Computed values

At the r²SCAN+rVV10 level, C3H4N4O (P2_1/c, No. 14) shows a C 2p PDOS per atom integrated over occupied states of 2.3, a VBM-referenced center of mass of the occupied C 2p partial DOS of -5.21 eV, a H 1s PDOS per atom integrated over occupied states of 0.6, a VBM-referenced center of mass of the occupied H 1s partial DOS of -6.99 eV, an O 2p PDOS per atom integrated over occupied states of 4.7 and a VBM-referenced center of mass of the occupied O 2p partial DOS of -2.37 eV.

According to r2SCAN meta-GGA, Mg5TiPt6 (Immm, No. 71) has a Ti 3d PDOS per atom integrated over occupied states of 2.8, an occupied Ti 3d band center relative to the Fermi level of -3.19 eV, a Pt 5d PDOS per atom integrated over occupied states of 9.3 and an occupied Pt 5d band center relative to the Fermi level of -3.75 eV.

At the r2SCAN meta-GGA level, MgRuIn (Cmcm, No. 63) shows a Ru 4d PDOS per atom integrated over occupied states of 7.8, an occupied Ru 4d band center relative to the Fermi level of -1.45 eV, an In 5s PDOS per atom integrated over occupied states of 1.2, an occupied In 5s band center relative to the Fermi level of -6.04 eV, an In 5p PDOS per atom integrated over occupied states of 2.5 and an occupied In 5p band center relative to the Fermi level of -3.03 eV.

At the r2SCAN meta-GGA level, Sc3NiGe3 (C2/m, No. 12) shows a Ge 4p PDOS per atom integrated over occupied states of 3.2 and an occupied Ge 4p band center relative to the Fermi level of -3.11 eV.

According to r2SCAN meta-GGA, ordered Ba0.3Sr0.7 (Amm2, No. 38) has a Ba 5p PDOS per atom integrated over occupied states of 6.0 and an occupied Ba 5p band center relative to the Fermi level of -14.57 eV.

At the r²SCAN+rVV10 level, BaSbSe2F (P4/nmm, No. 129) shows a Ba 5p PDOS per atom integrated over occupied states of 6.0, a VBM-referenced center of mass of the occupied Ba 5p partial DOS of -12.03 eV, a Sb 5s PDOS per atom integrated over occupied states of 1.9, a VBM-referenced center of mass of the occupied Sb 5s partial DOS of -8.77 eV, a Sb 5p PDOS per atom integrated over occupied states of 2.2 and a VBM-referenced center of mass of the occupied Sb 5p partial DOS of -3.46 eV.

At the r2SCAN meta-GGA level, PtGe (C2/m) shows a Pt 5d PDOS per atom integrated over occupied states of 9.0, an occupied Pt 5d band center relative to the Fermi level of -3.84 eV, a Ge 4s PDOS per atom integrated over occupied states of 1.5, an occupied Ge 4s band center relative to the Fermi level of -8.99 eV, a Ge 4p PDOS per atom integrated over occupied states of 2.6 and an occupied Ge 4p band center relative to the Fermi level of -4.33 eV.

According to r2SCAN meta-GGA, FeTa2Se4 (C2/m, No. 12) has a Fe 3d PDOS per atom integrated over occupied states of 6.5, an occupied Fe 3d band center relative to the Fermi level of -3.15 eV, a Ta 5d PDOS per atom integrated over occupied states of 4.0, an occupied Ta 5d band center relative to the Fermi level of -3.04 eV, a Se 4p PDOS per atom integrated over occupied states of 4.5 and an occupied Se 4p band center relative to the Fermi level of -4.12 eV.

According to r²SCAN+rVV10, Rb3OCl (Pnma, No. 62) has a Rb 4p PDOS per atom integrated over occupied states of 6.0, a VBM-referenced center of mass of the occupied Rb 4p partial DOS of -11.18 eV, an O 2p PDOS per atom integrated over occupied states of 5.4, a VBM-referenced center of mass of the occupied O 2p partial DOS of -0.22 eV, a Cl 3p PDOS per atom integrated over occupied states of 5.8 and a VBM-referenced center of mass of the occupied Cl 3p partial DOS of -4.08 eV.

According to r2SCAN meta-GGA, La2Bi2Ti3O12 (Fmm2, No. 42) has a La 5d PDOS per atom integrated over occupied states of 1.1, a VBM-referenced center of mass of the occupied La 5d partial DOS of -2.71 eV, a La 4f PDOS per atom integrated over occupied states of 0.2, a VBM-referenced center of mass of the occupied La 4f partial DOS of -1.65 eV, a Bi 6s PDOS per atom integrated over occupied states of 1.8 and a VBM-referenced center of mass of the occupied Bi 6s partial DOS of -8.06 eV.

According to r2SCAN meta-GGA, Ni3Ga2Te2 (R-3m, No. 166) has a Ni 3d PDOS per atom integrated over occupied states of 8.9, an occupied Ni 3d band center relative to the Fermi level of -1.83 eV, a Ga 4s PDOS per atom integrated over occupied states of 1.6, an occupied Ga 4s band center relative to the Fermi level of -5.51 eV, a Ga 4p PDOS per atom integrated over occupied states of 1.8 and a Te 5s PDOS per atom integrated over occupied states of 1.8.

At the r2SCAN meta-GGA level, HfTcSn (I4/mmm, No. 139) shows a Sn 5p PDOS per atom integrated over occupied states of 3.0 and an occupied Sn 5p band center relative to the Fermi level of -2.97 eV.

According to r²SCAN+rVV10, RhBi4 (P4/nbm) has a Rh 4d PDOS per atom integrated over occupied states of 8.4, an occupied Rh 4d band center relative to the Fermi level of -2.54 eV, a Bi 6s PDOS per atom integrated over occupied states of 1.9, an occupied Bi 6s band center relative to the Fermi level of -11.02 eV, a Bi 6p PDOS per atom integrated over occupied states of 3.0 and an occupied Bi 6p band center relative to the Fermi level of -3.17 eV.

According to r2SCAN meta-GGA, AgRh5Se8 (F-43m, No. 216) has an Ag 4d PDOS per atom integrated over occupied states of 9.7, an occupied Ag 4d band center relative to the Fermi level of -4.53 eV, a Rh 4d PDOS per atom integrated over occupied states of 8.0, an occupied Rh 4d band center relative to the Fermi level of -2.71 eV, a Se 4p PDOS per atom integrated over occupied states of 4.3 and an occupied Se 4p band center relative to the Fermi level of -3.92 eV.

At the r2SCAN meta-GGA level, Ra3Ge2B6O16 (P-1, No. 2) shows a Ge 4s PDOS per atom integrated over occupied states of 0.6, a VBM-referenced center of mass of the occupied Ge 4s partial DOS of -8.34 eV, a Ge 4p PDOS per atom integrated over occupied states of 1.0, a VBM-referenced center of mass of the occupied Ge 4p partial DOS of -5.03 eV, a B 2p PDOS per atom integrated over occupied states of 1.1 and a VBM-referenced center of mass of the occupied B 2p partial DOS of -5.34 eV.

According to r2SCAN meta-GGA, ordered Rb0.5K0.5AsO3 (C2/c, No. 15) has a Rb 4p PDOS per atom integrated over occupied states of 6.0, a VBM-referenced center of mass of the occupied Rb 4p partial DOS of -7.94 eV, a K 3p PDOS per atom integrated over occupied states of 6.0, a VBM-referenced center of mass of the occupied K 3p partial DOS of -10.72 eV, an As 4s PDOS per atom integrated over occupied states of 0.5 and a VBM-referenced center of mass of the occupied As 4s partial DOS of -8.01 eV.